First-principles data

According to hybrid DFT (HSE06), Ga2AlPAs2 (space group P3m1, no. 156) has a lowest Γ-point phonon frequency excluding acoustic modes (imaginary reported as negative) of 62.06 cm⁻¹.
At the DFT (r2SCAN) level, the (001) facet of PtCuZn3 (space group C2/c, no. 15) (6.5 Å slab) shows a surface energy per unit area of 1.1 J m⁻².
According to r²SCAN+rVV10, a-Si–Te (39 at.% Si and 61 at.% Te) (remark: a learned potential made the glass) has a harmonic specific heat at 500 K of 0.271 J g⁻¹ K⁻¹ and a harmonic specific heat at 600 K of 0.274 J g⁻¹ K⁻¹.
At the DFT (r2SCAN) level, YRh3C (space group Pm-3m, no. 221) shows an electron-phonon interaction constant λel-ph of 0.12, a proportion of the total e-ph coupling strength λ carried by the three lowest-lying branches of 31 %, a superconducting transition temperature of 0.00 K, a superconducting critical temperature Tc (anisotropic calculation) of 0.00 K, an electronic specific heat coefficient γ including electron-phonon enhancement of 1.2 mJ/(K² mol of formula units) and a DOS at EF summed over both spin channels of 0.09 per eV per atom.
At the r²SCAN with spin–orbit coupling level, RbNa2LiH4 (space group Cmcm) shows a valence-band spin-splitting energy of 0.00 meV, a valence-band spin-splitting strength αv of 0.00 eV Å, a spin-orbit-induced spin splitting in the conduction band of 0.00 meV and a conduction-band spin-splitting coefficient α of 0.00 eV Å.
At the r²SCAN+rVV10 level, Sr2YGaTe5 (space group Cmc2_1, no. 36) shows an occupation n_4d per Y atom of 1.8, an occupation n_4s per Ga atom of 1.2, an occupied Ga 4s band center relative to the valence band maximum of -6.92 eV, an occupation n_4p per Ga atom of 1.9, an occupation n_5s per Te atom of 1.8 and an occupied Te 5s band center relative to the valence band maximum of -10.41 eV.
At the r²SCAN+U shifted to the HSE06 gap level, SrCoOsO6 (space group P312, no. 149) shows a refractive index n (λ → ∞) of 2.50, an electronic contribution to the dielectric constant of 6.25, a refractive index at a wavelength of 589 nm of 2.94, a birefringence Δn at long wavelengths of 0.309, a birefringence at 589 nm of 0.088 and a direct absorption onset at α = 1 μm⁻¹ of 1.76 eV.
According to DFT (r2SCAN), Ba(AsF6)F (space group P-1, no. 2) has an elastic modulus c45 of 1.2 GPa, an elastic modulus c46 of 1.2 GPa and an elastic modulus c56 of 2.2 GPa.
At the DFT (r2SCAN) level, ordered Th5Hf2.5Ti0.5O16 (space group P2, no. 3) shows an ε∞ (r2SCAN) of 4.51.
At the hybrid DFT (HSE06) level, YPdCd4 (space group F-43m, no. 216) shows a lowest Γ-point phonon frequency excluding acoustic modes (imaginary reported as negative) of -37.88 cm⁻¹.
According to DFT (r2SCAN), MgHf2O5 (space group Cmcm, no. 63) has an electron density-of-states effective mass of 0.64 m₀, an effective density of states in the conduction band at 300 K of 1.3e+19 cm^-3, a spacing of the two lowest CBs of 0.17 eV, a hole effective mass mh* of 1.3 m₀, a hole DOS effective mass of 3.1 m₀ and an effective valence band density of states (300 K) of 1.3e+20 cm^-3.
At the DFT (r2SCAN) level, AgScInAl (space group Pmmm, no. 47) (uniaxially strained by +1.5% along [010]) shows a density of states within about 0.2 eV of the Fermi energy of 0.497 states/eV per atom, an avg. Fermi velocity vF of 6.466 10⁵ m/s, a strain energy per atom of 1.401 meV atom⁻¹ and a tension-positive uniaxial stress of 1.618 GPa.
At the DFT (r2SCAN) level, Y4ScRu5 (space group P4/mmm, no. 123) (remark: metallic, and in good metals electrons carry most of the heat) shows a ratio of bulk modulus to shear modulus of 2.49, a compressional wave velocity of 4.87 km s⁻¹, a transverse elastic wave velocity vt of 2.49 km s⁻¹, a mean sound speed of 2.79 km s⁻¹, a θD of 312 K and a κ_min of 0.77 W/(m·K).
According to EAM (force field), W2CoAg (space group Pmm2, no. 25) has a V/N of 16 Å3/atom.
At the DFT (r2SCAN) level, YCu11Si (space group C2/m, no. 12) shows a plasma frequency of 4.82 eV, an RMS Fermi velocity of 5.79 ×10⁵ m/s, a ρ0 × λ of 13.1 ×10⁻¹⁶ Ω m², a min. plasma freq. of 4.36 eV, a largest intraband plasma frequency of 5.17 eV and an electrical resistivity times electron mean free path (ρ·λ) for transport along the best axis of 11.7 ×10⁻¹⁶ Ω m².
At the r²SCAN+rVV10 level, BaAgP(10-10)/PbSe(100) shows a work of separation W_sep of 0.70 J m⁻² and a shortest interatomic distance across the interface of 2.58 Å.
According to r²SCAN+rVV10, ordered Mg0.25Cd0.75Te (space group P-43m, no. 215) (at a temperature of 300 K) has a κL of 4.2 W/(m·K), a lattice thermal conductivity κ_pure of isotopically pure material of 4.2 W/(m·K), a κL at 100 nm grain size of 2.0 W/(m·K), a phonon thermal diffusivity Dph of 3.6 mm²/s, a heat capacity at constant volume (Cv) of 1.17 MJ/(m³ K) and a heat-capacity-weighted anharmonic linewidth-to-frequency ratio in percent of 1.8.
At the PBEsol+DMFT level, SrMnIn3 (space group Pm-3m, no. 221) (uniaxial [001] strain of +2%, laterally clamped) shows a maximum long-time d-shell magnetic moment in the paramagnetic phase of 3.442 Bohr magnetons and a largest unscreened (instantaneous) d-shell local moment of 3.657 Bohr magnetons.
According to DFT (r2SCAN), Li8PtO6 (space group R-3) has an electron polaron coupling constant α of 4.25, a polaron binding energy for electrons of 349 meV, a m*_pol (electron) of 11 m₀, a Fröhlich polaron coupling constant for holes of 3.89, a polaronic binding energy of a hole of 317 meV and an effective mass of the hole polaron of 7.6 m₀.
According to DFT (r2SCAN), Ni4Cu3 (space group I4/mmm, no. 139) (biaxial ε∥ = +0.75%, (001) plane) has a density of states within about 0.2 eV of the Fermi energy of 0.922 states/eV per atom, a degree of spin polarisation around EF of -62.81 %, a maximum site-projected spin moment of 0.663 Bohr magnetons, a strain energy per atom of 0.649 meV atom⁻¹ and an average in-plane stress (tensile positive) of 1.277 GPa.
According to r²SCAN+U+rVV10, RbTi2Br8 (space group P-1, no. 2) has a mean net atomic charge of Rb from Bader analysis of 0.88 e, a mean net atomic charge of Ti from Bader analysis of 1.83 e and a mean net atomic charge of Br from Bader analysis of -0.57 e.
According to hybrid DFT (HSE06), an Ir dopant on a Si site (Ir_Si) in a-SiNO (atomic ratio Si:N:O = 36.4:18.2:45.5) (avg. over sites) (remark: this method failed its lab check in oxides; a learned potential made the glass; HSE06 spreads holes too much in silica) has an Anderson effective correlation energy U for the 0 charge state of 1.72 eV and an Anderson effective correlation energy U for the -1 charge state of 1.92 eV.
According to r²SCAN+rVV10, Zr2Ga3 (space group Fdd2, no. 43) has an incompressibility of 125 GPa.
At the r²SCAN+U shifted to the HSE06 gap level, CrSbO5 (space group C2/c, no. 15) shows a computed onset energy in excess of the band gap Eg of 0.18 eV, a direct absorption onset at α = 10 μm⁻¹ of 3.52 eV, a coefficient of direct absorption for 589 nm light of 0.00 per μm and a limiting efficiency of a 0.5-micrometre-thick solar cell based on the direct absorption spectrum of 9.0 %.
According to DFT (r2SCAN), LaYO2(CN2) (space group P3m1, no. 156) has a piezoelectric stress coefficient e33 maximized over crystal orientation of 0.14 C/m2, a hydrostatic d coefficient magnitude of 0.4 pC/N, a (k_t²)_max of 0.1 %, a highest thickness-shear piezoelectric coupling K² of 0.3 %, a maximum e31,f of a clamped film of 0.16 C/m2 and a maximum piezoelectric energy-harvesting figure of merit (FOM) of 0.25 GPa.
At the r²SCAN+rVV10 level, In2HfI4Br2 (space group C2/m, no. 12) shows a ΔEf of -0.9 eV per atom.
According to DFT (r2SCAN), La4RuSb (space group P2_1/m, no. 11) has a plasma frequency of 2.06 eV, an RMS Fermi velocity of 2.66 ×10⁵ m/s, a ρ0 × λ of 32.8 ×10⁻¹⁶ Ω m², a min. plasma freq. of 1.72 eV, a largest intraband plasma frequency of 2.40 eV and an electrical resistivity times electron mean free path (ρ·λ) for transport along the best axis of 25.0 ×10⁻¹⁶ Ω m².
According to DFT (r2SCAN), Ir10CoNi (space group I4/mmm, no. 139) (remark: without LO-TO splitting) has a highest Γ-point phonon frequency of 255 cm⁻¹.
At the r²SCAN+U+rVV10 level, Tl3Mn2I8 (space group C2/m) shows a μ_Mn of 4.47 Bohr magnetons.
At the hybrid DFT (HSE06) level, Ru at an interstitial site (Ru_i) in a-HfO (atomic ratio Hf:O = 33.3:66.7) (avg. over sites) (remark: this method failed its lab check; a learned potential made the glass) shows an ε(1+/0) − Ev of 3.53 eV, an Ec − ε(1+/0) of 2.09 eV, an ε(2+/0) − Ev of 3.37 eV and an Ec − ε(2+/0) of 2.24 eV.
At the DFT (r2SCAN) level, Cu8Zn2Al (space group C2/m, no. 12) shows an elastic modulus c46 of 0.9 GPa.
At the r²SCAN+U level, Mn3O4F2 (space group P-1, no. 2) shows an electron effective mass of 1.60 m₀.